* Rh2As [P4/nmm]: r²SCAN volume of the unit cell 89.10 Å³, number of formula units Z 2
* CsCl-type AgLi: PET-OMat-S (machine-learned potential) volume of the conventional unit cell 32.20 Å³, number of formula units Z 1, volume per atom 16.10 Å³
* CaInPd2 [P4/mmm]: mBEEF cell volume 76.48 Å³, number of atoms in the cell 4, volume per atom 19.12 Å³
* Au3Sn [Pmmn]: r²SCAN unit cell volume (Z = 2) 153.2 Å³, volume per atom 19.15 Å³